HSE06+SOC predicts that cubic GaPd (P213) has an intrinsic Seebeck coefficient at 300 K of 8 μV/K, an intrinsic Seebeck coefficient at 600 K of 16 μV/K and an intrinsic Seebeck coefficient at 900 K of 23 μV/K. HSE06+SOC predicts that trigonal Mo3S2Se2Te2 (P3m1) has a Seebeck coefficient along a at zero doping and T = 300 K of 22 μV/K, a Seebeck coefficient along a at zero doping and T = 600 K of 15 μV/K and a Seebeck coefficient along a at zero doping and T = 900 K of 5 μV/K. r2SCAN+SOC gives monoclinic AgBi2ClSe3 (P21/m) (remark: The undoped crystal's own electrons and holes change the coefficient by 10 μV/K or more up to 10¹⁸ per cm³ at 600 K and up to 10¹⁹ at 900 K, and the second set's often at heavier doping and lower temperature too. Those values hang on the gap, and on giving electrons and holes the same relaxation time. r2SCAN usually makes a gap too narrow. HSE06 gives these bands a gap of 0.81 eV) a Seebeck coefficient S of the undoped material in its most conductive direction at 300 K of -382 μV/K, a Seebeck coefficient S of the undoped material in its most conductive direction at 600 K of -159 μV/K, a Seebeck coefficient S of the undoped material in its most conductive direction at 900 K of -78 μV/K, an intrinsic thermopower along the second most conductive direction at 300 K of 145 μV/K, an intrinsic thermopower along the second most conductive direction at 600 K of 177 μV/K and an intrinsic thermopower along the second most conductive direction at 900 K of 154 μV/K. HSE06+SOC gives rhombohedral ordered In0.5Al0.5As (R3m) an intrinsic Seebeck coefficient at 900 K of -470 μV/K. HSE06+SOC gives orthorhombic PtSbSi (Pbca) a Seebeck coefficient along a at zero doping and T = 300 K of 60 μV/K, a Seebeck coefficient along a at zero doping and T = 600 K of 89 μV/K, a Seebeck coefficient along a at zero doping and T = 900 K of 73 μV/K, an undoped b-axis Seebeck coefficient at 300 K of 426 μV/K, an undoped b-axis Seebeck coefficient at 600 K of 208 μV/K and an undoped b-axis Seebeck coefficient at 900 K of 120 μV/K. HSE06+SOC gives monoclinic AgSSeY (P21) a Seebeck coefficient S of the undoped material in its most conductive direction at 900 K of -350 μV/K and an intrinsic thermopower along the second most conductive direction at 900 K of 202 μV/K. r2SCAN+SOC gives monoclinic Cu2HgSe2SiTe2 (C2) (remark: The undoped crystal's own electrons and holes change the coefficient by 10 μV/K or more up to 10¹⁹ per cm³ at 600 K and up to 10²⁰ at 900 K, and the second set's often at heavier doping and lower temperature too. Those values, of which some even have their sign reversed, hang on the gap, and on giving electrons and holes the same relaxation time. r2SCAN usually makes a gap too narrow. HSE06 gives these bands a gap of 0.76 eV) a Seebeck coefficient S of the undoped material in its most conductive direction at 300 K of -68 μV/K, a Seebeck coefficient S of the undoped material in its most conductive direction at 600 K of -71 μV/K, a Seebeck coefficient S of the undoped material in its most conductive direction at 900 K of -117 μV/K, an intrinsic thermopower along the second most conductive direction at 300 K of -261 μV/K, an intrinsic thermopower along the second most conductive direction at 600 K of -188 μV/K and an intrinsic thermopower along the second most conductive direction at 900 K of -161 μV/K. HSE06+SOC predicts that hexagonal ordered W0.875Mo0.125Se2 (P-6m2) has an intrinsic Seebeck coefficient along the c axis at 900 K of -381 μV/K.